Calculated properties

[HSE06 hybrid DFT] amorphous HfAl2O5, In on Hf's site, mean over sites (remark: this method failed its lab check; a learned potential made the glass): Hubbard correlation energy U_eff of the center with charge -2 = -1.07 eV